Simulation summary

HSE06 hybrid DFT predicts that NbCoGa2 (P4/mmm) has a cell volume V (4 atoms) of 56.79 Å³ and a volume per atom of 14.20 Å³.

r2SCAN+U gives KNaPuBr6 (P-31c) a unit cell volume (Z = 2) of 667.4 Å³.

r2SCAN meta-GGA predicts that LiMoO2(PO4) (P1) has a unit cell volume of 120.1 Å³ and a number of formula units Z of 1.

PBEsol+D3 gives Ga4Se3S (R3m) a volume of the conventional unit cell (hexagonal axes) of 563.5 Å³, a number of formula units Z of 3 and a volume per atom of 23.48 Å³.

r2SCAN meta-GGA gives MnCo7 (P4/mmm) (remark: doubtful) a unit-cell volume of 178.3 Å³ and a number of atoms in the cell of 16.

r2SCAN meta-GGA predicts that Cu2CdGeS4 (P-42c) has a conventional cell volume of 318.4 Å³, a number of atoms in the cell of 16 and a volume per atom of 19.90 Å³.

rSCAN predicts that face-centered cubic Rh has a volume of the unit cell (4 atoms) of 55.45 Å³.

rSCAN predicts that Pb2ScNbO6 (P4/mmm) has a conventional cell volume of 134.9 Å³ and a number of atoms in the cell of 10.

r2SCAN meta-GGA gives Ta22TlGa5SnC16 (R3m) a unit cell volume (hexagonal axes, Z = 3) of 1804 Å³.

r2SCAN meta-GGA predicts that Ca3CdO4 (P2/c) has a volume of the unit cell (16 atoms) of 216.6 Å³.

DFT (PBEsol) gives TaVN2 (Imm2) a volume of the conventional unit cell (8 atoms) of 76.82 Å³ and a volume per atom of 9.603 Å³.

PBE+D3(BJ) predicts that Na4SrTe2F2 (P4/mmm) has a volume of the unit cell of 267.5 Å³ and a number of atoms in the cell of 9.